{"formula": "Li2Fe2(SO4)2F3", "sg": "R3", "case": "element: Li", "xc": "r²SCAN+U", "calculated band gap after complete Li removal [eV]": 1.30}